DFT results

compound & space group & case & theory & result & experiment \\
\hline
spinel Mg2GeO4 & - & temperature: 300 & Boltzmann equation in the hybrid HSE06 & average κL at 300 K (HSE06, BTE) 31.35 W m-1 K-1; lattice thermal conductivity along the least conductive direction at 300 K (BTE, HSE06) 31.35 W m-1 K-1; lattice thermal conductivity anisotropy ratio κ_max/κ_min at 300 K (BTE, HSE06) 1.00; HSE06-BTE average phonon linewidth normalized by frequency at 300 K 0.87 %; fractional contribution of the wave-like channel to κph at T = 300 K (BTE, HSE06 force constants) 2.07 % & - \\
trigonal AlSiTe3 & P-31m & temperature: 300 & Boltzmann equation in the hybrid HSE06+D3 & average κL at 300 K (HSE06, BTE) 5.47 W m-1 K-1; lattice thermal conductivity along the least conductive direction at 300 K (BTE, HSE06) 1.72 W m-1 K-1; lattice thermal conductivity anisotropy ratio κ_max/κ_min at 300 K (BTE, HSE06) 4.26; HSE06-BTE average phonon linewidth normalized by frequency at 300 K 1.34 %; fractional contribution of the wave-like channel to κph at T = 300 K (BTE, HSE06 force constants) 2.48 % & - \\
tetragonal CdBeSe2 & I-42d & temperature: 300 & Boltzmann equation in the hybrid HSE06 & average κL at 300 K (HSE06, BTE) 7.77 W m-1 K-1; lattice thermal conductivity along the least conductive direction at 300 K (BTE, HSE06) 6.94 W m-1 K-1; lattice thermal conductivity anisotropy ratio κ_max/κ_min at 300 K (BTE, HSE06) 1.18; HSE06-BTE average phonon linewidth normalized by frequency at 300 K 0.90 %; fractional contribution of the wave-like channel to κph at T = 300 K (BTE, HSE06 force constants) 1.00 % & - \\
alpha-CuInSe2 & - & temperature: 300 & Boltzmann equation in the hybrid HSE06 & average κL at 300 K (HSE06, BTE) 6.75 W m-1 K-1; lattice thermal conductivity along the least conductive direction at 300 K (BTE, HSE06) 6.52 W m-1 K-1; lattice thermal conductivity anisotropy ratio κ_max/κ_min at 300 K (BTE, HSE06) 1.11; mean relative phonon linewidth at 300 K (HSE06) 3.1 %; fractional contribution of the wave-like channel to κph at T = 300 K (BTE, HSE06 force constants) 1.87 % & thermal conductivity = 3.7 W/(m K) (chalcopyrite, 300 K) \\
monoclinic SrScAlTiO6 & P21 & temperature: 300 & Boltzmann equation in the hybrid HSE06 & average κL at 300 K (HSE06, BTE) 3.49 W m-1 K-1; lattice thermal conductivity along the least conductive direction at 300 K (BTE, HSE06) 3.20 W m-1 K-1; lattice thermal conductivity anisotropy ratio κ_max/κ_min at 300 K (BTE, HSE06) 1.15; HSE06-BTE average phonon linewidth normalized by frequency at 300 K 3.35 %; fractional contribution of the wave-like channel to κph at T = 300 K (BTE, HSE06 force constants) 24.30 % & - \\